Simulation summary

Hf3 N1 Zr1 [C2/m] was studied in r²SCAN, where its formation energy equals -0.8 eV/atom. Within r2SCAN+rVV10, Br3 Nd1 Y1 [C2/m] is found to have a distance to the next valence band of 0.14 eV. Within r2SCAN+rVV10, Te2 Zr3 [I4/mmm] is found to have a barrier to sliding of 7.88 meV/Å² and a barrier to sliding, at the harder gap if there are two of 7.88 meV/Å². C12H14MnN4O14 [P-1] (at 1.5 GPa) was studied in r2SCAN+rVV10, where its largest spin moment on one atom equals 3.959 μB. Within r2SCAN+rVV10, As1 Sb1 Zr1 [P2/m] is found to have a net magnetic moment of 0.0 μB/atom. Within r2SCAN+rVV10, the (210) facet of altaite (lead monotelluride) (top layer PbTe, then PbTe, from the bulk band edges) is found to have a surface electron affinity of 3.7 eV. Measurements on PbTe (Fm-3m) find a surface electron affinity of 4.6 eV. Within HSE, SrLa2SnO6 [R3] is found to have a lattice constant a of 5.959 Å, a lattice constant c of 15.38 Å, a density of 6.112 g/cm³, a mean distance to the nearest neighbour of 2.188 Å and a mean distance from La to its 6 nearest neighbours of 2.427 Å. The (01-15) facet of Ag2 Mg1 Te2 [R-3m] was studied in r2SCAN+rVV10, where its surface ionization energy equals 4.6 eV. Within r²SCAN, Al2 Fe2 Ir1 Ru1 Ti2 [P-4m2] is found to have a formation energy of -0.7 eV/atom. HgInPSe [R3m] was studied in HSE, where its calculated least direct gap equals 0.64 eV. Within r²SCAN, SrTiSi2O7 [Cmcm] is found to have a density of 3.68 g/cm³, an energy above competing phases of 13 meV/atom and a cohesive energy of 6.46 eV/atom. C12H12BN8Tl [P-1] was studied in r2SCAN+rVV10, where its electrons per atom (filled shells, Tl 6s) equals 1.9, its band centre from the valence band top (filled shells, Tl 6s) equals -2.60 eV, its electrons per atom (filled shells, Tl 6p) equals 0.7, its band centre from the valence band top (filled shells, Tl 6p) equals -1.79 eV, its electrons per atom (filled shells, B 2p) equals 1.5 and its band centre from the valence band top (filled shells, B 2p) equals -6.75 eV. N-type carriers in calcium magnesium silicide [Pnma] was studied in HSE06 with spin–orbit coupling, where its highest power factor over relaxation time (300 K) equals 13 ×10¹⁰ W/(m K² s) and its highest power factor over relaxation time (900 K) equals 68 ×10¹⁰ W/(m K² s). La8Ti3W13O51 [P3m1] (wavelength: 633, thickness: 10) was studied in r²SCAN, where its least plasma energy over polarisations equals 0.03 eV, its ratio of the second-greatest to the greatest of the three principal plasma energies equals 1, its width of the clear window above the lowest plasmon equals 1.85 eV, its reflectance at 633 nm equals 46 %, its plasmonic quality −ε1/ε2 at 633 nm equals 1.02 and its lightness L* equals 33. Within r²SCAN, Mg2Ag3Au3 [Immm] is found to have an interband ε2 (3 eV) of 5.0 and an interband ε2 (5 eV) of 4.1. Within r²SCAN, a random alloy of Cr3.75V1.25Si3 [I4/mcm] is found to have a formation energy of -0.3 eV/atom.